Sn3C2Ge (I-4m2) | GGA-PBE | unit cell volume: 244.0 Å³ | number of formula units Z: 2
Rb₂YScSe₂S₂ (P2/m) | r2SCANh | volume of the unit cell (Z = 1): 220.0 Å³ | volume per atom: 27.49 Å³
ytterbium hexaboride (Pm3̄m) | HSEsol | unit-cell volume: 69.51 Å³ | number of formula units Z: 1 | volume per atom: 9.930 Å³
Ba11Fe6O8(AsO3)2(AsO4)6 (R-3m) | r2SCAN+U | cell volume V (hexagonal axes): 3173 Å³ | number of formula units Z: 3
HfCr₃N₄ (Pm3̄m) | GGA-PBEsol (remark: not the ground state) | volume of the conventional unit cell (8 atoms): 76.82 Å³
PtSn4 (P4/nbm) | GGA-PBEsol | conventional cell volume: 234.5 Å³ | number of atoms in the cell: 10 | volume per atom: 23.45 Å³
SrCaCdF₆ (P3̄m1) | r²SCAN | unit cell volume (18 atoms): 255.1 Å³ | volume per atom: 14.17 Å³
Ta5W (P4/mmm) | HSE | volume of the conventional unit cell (6 atoms): 106.2 Å³
MgAl₂SiN₄ (Pmn2₁) | HSE | volume of the conventional unit cell (16 atoms): 167.5 Å³ | volume per atom: 10.47 Å³
HfFeBC (P4/nmm) | GAM (remark: not the ground state; doubtful) | unit cell volume: 82.66 Å³ | number of atoms in the cell: 8
rhombohedral germanium monotelluride | PET-MAD-S 1.6 (machine-learned potential) | unit cell volume (hexagonal axes): 167.1 Å³ | number of atoms in the cell: 6
Ru₂CoNi (P6̄m2) | GGA-PBEsol | conventional cell volume (Z = 1): 47.83 Å³
Sr₃Fe₂O₇ (I4/mmm) | r²SCAN | unit-cell volume: 294.5 Å³ | number of atoms in the cell: 24 | volume per atom: 12.27 Å³
Mg3CdF8 (Amm2) | GGA-PBEsol | cell volume V: 576.0 Å³ | number of atoms in the cell: 48
S (P3121) | GGA-PBE (remark: doubtful: it relaxed to a cell whose proportions differ from the given one's by over 8%) | volume of the unit cell: 99.22 Å³ | number of atoms in the cell: 3
LaYRu2Co2B4 (C222) | rev-vdW-DF2 | unit cell volume (20 atoms): 277.0 Å³ | volume per atom: 13.85 Å³
CaCu₆Ge₂ (P4/mmm) | PET-OMat-S (machine-learned potential) | unit cell volume: 136.3 Å³ | number of formula units Z: 1 | volume per atom: 15.14 Å³
CaBiS₃ (C2/m) | r²SCAN | unit-cell volume: 547.3 Å³ | number of formula units Z: 4
VNi (Pm3̄m) | GGA-PBEsol | cell volume (Z = 1): 23.79 Å³ | volume per atom: 11.89 Å³
CoCu₂Al₄ (C2/m) | MACE-MPA-0 (machine-learned potential) | volume of the unit cell (Z = 2): 188.5 Å³ | volume per atom: 13.46 Å³
Ca₃Ta₂O₈ (R3̄m) | r²SCAN | unit cell volume (hexagonal axes): 563.8 Å³ | number of formula units Z: 3
AuNi₂InSn₄ (P3̄m1) | PET-MAD-S 1.6 (machine-learned potential) | volume of the unit cell: 165.2 Å³ | number of atoms in the cell: 8
A15 Nb₃Au | optPBE-vdW | volume of the unit cell: 144.3 Å³ | number of formula units Z: 2
In₃AlSb₄ (Fmm2) | HSE | cell volume: 1071 Å³ | number of atoms in the cell: 32
zinc-blende scandium mononitride | GGA-PBEsol | cell volume V: 113.4 Å³ | number of atoms in the cell: 8 | volume per atom: 14.17 Å³
Cd₃Zn₂Se₅ (Cm) | r²SCAN | unit cell volume (20 atoms): 524.4 Å³ | volume per atom: 26.22 Å³
LiRu₉Pd₂ (P6̄m2) | r²SCAN | cell volume V: 163.8 Å³ | number of atoms in the cell: 12
Ac2NSeBr (C2/m) | r2SCAN+rVV10 | volume of the unit cell (Z = 4): 591.8 Å³
KMnTe2 (I-4m2) | GGA-PBEsol | volume of the unit cell: 250.3 Å³ | number of atoms in the cell: 8
CsLiBeBr4 (P21/m) | r2SCAN+rVV10 | conventional cell volume (14 atoms): 398.4 Å³
rock-salt lead(II) telluride | TPSS | cell volume V: 279.0 Å³ | number of formula units Z: 4
Sn2CSi5 (P-42m) | GGA-PBEsol | unit-cell volume (8 atoms): 160.1 Å³ | volume per atom: 20.02 Å³